According to HSE06, Si on Hf's site next to Y on Hf's site in monoclinic HfO2 (P21/c) (remark: some electrons of Si_Hf–Y_Hf(-3) may be the host's own; shallow levels aren't counted) has a lowest stable charge state of -3 e.